When InGaSb2 (space group P3m1, no. 156) is calculated with PBE, the conventional cell volume is 133.1 Å³, the number of formula units Z is 1 and the volume per atom is 33.27 Å³.
When ordered Ta0.1Nb0.9 (space group P4/mmm, no. 123) is calculated with r2SCAN, the conventional cell volume is 180.0 Å³ and the number of atoms in the cell is 10.
We ran r2SCAN+U on Gd2Ni2O5 (space group Pnma, no. 62) and found that its conventional cell volume (36 atoms) is 456.5 Å³ and its volume per atom is 12.68 Å³.
We ran r2SCAN+U on perovskite DyFeO3 and found that its conventional cell volume (Z = 4) is 224.8 Å³.
We ran PET-OMAD-S (machine-learned potential) on Sb2WO6 (space group C2/m, no. 12) and found that its conventional cell volume (36 atoms) is 493.0 Å³.
When ordered Mg0.2Cd0.2Zn0.6S (space group R3m, no. 160) is calculated with PBE+D4, the conventional cell volume (hexagonal axes, 30 atoms) is 634.2 Å³.
When Sr2PCl (space group I4_1/amd, no. 141) is calculated with r2SCAN, the conventional cell volume (16 atoms) is 476.0 Å³.
We ran PET-MAD-S 1.6 (machine-learned potential) on ordered Cd0.25Hg0.25Zn0.5Te0.75Se0.25 (space group Pm, no. 6) and found that its conventional cell volume (8 atoms) is 242.4 Å³ and its volume per atom is 30.31 Å³.
When rock salt NaH is calculated with r2SCAN, the conventional cell volume (Z = 4) is 110.2 Å³ and the volume per atom is 13.77 Å³.
When sulvanite-type Cu3NbSe4 is calculated with PBE+D3(BJ)-ATM, the conventional cell volume is 175.0 Å³ and the number of atoms in the cell is 8.
We ran PBEsol on ordered In0.75Ga0.25As (space group Amm2, no. 38) and found that its conventional cell volume (16 atoms) is 452.5 Å³ and its volume per atom is 28.28 Å³.
When Cu2SiTe3 (space group Imm2, no. 44) is calculated with r2SCAN+rVV10, the conventional cell volume is 307.7 Å³ and the number of atoms in the cell is 12.
When WMoN2 (space group Pmm2) is calculated with r2SCAN+rVV10, the conventional cell volume is 40.41 Å³ and the number of atoms in the cell is 4.
When B2 LaHg is calculated with PBE+rVV10L, the conventional cell volume (Z = 1) is 58.72 Å³.
We ran BLYP on rock salt AlP and found that its conventional cell volume (Z = 4) is 140.7 Å³.
When InAlO3 (space group Cm, no. 8) is calculated with PBE, the conventional cell volume is 238.6 Å³, the number of atoms in the cell is 20 and the volume per atom is 11.93 Å³.
We ran PET-OMat-S (machine-learned potential) on YbB12 (space group Fm-3m, no. 225) and found that its conventional cell volume (Z = 4) is 413.8 Å³.
When Co (space group Fm-3m) is calculated with optB88-vdW, the conventional cell volume is 43.35 Å³ and the number of atoms in the cell is 4.
We ran HSE06+D3(BJ) on CrCuSi2Te6 (space group R3) and found that its conventional cell volume (hexagonal axes) is 740.6 Å³ and its number of formula units Z is 3.
We ran r2SCAN on Ca6HfS8 (space group Fm-3m, no. 225) and found that its conventional cell volume (60 atoms) is 1443 Å³.
When Hf7TiC5 (space group Cm) is calculated with r2SCAN, the conventional cell volume (Z = 2) is 385.4 Å³ and the volume per atom is 14.82 Å³.
We ran PET-MAD-S 1.6+D3(BJ) (machine-learned potential) on CaCdSi (space group F-43m, no. 216) and found that its conventional cell volume is 289.6 Å³ and its number of formula units Z is 4.
When CuPt4 (space group I4/m, no. 87) is calculated with MEAM (force field), the conventional cell volume is 145.4 Å³ and the number of atoms in the cell is 10.
We ran r2SCAN on ordered In0.5Ga0.5Al2PBi2 (space group Cm, no. 8) and found that its conventional cell volume (24 atoms) is 687.2 Å³ and its volume per atom is 28.63 Å³.